Computed values

MnSnTeO6 in P321 by r²SCAN+U → basal-plane hole effective mass 5.0 m_0, m*h,∥c 23 m_0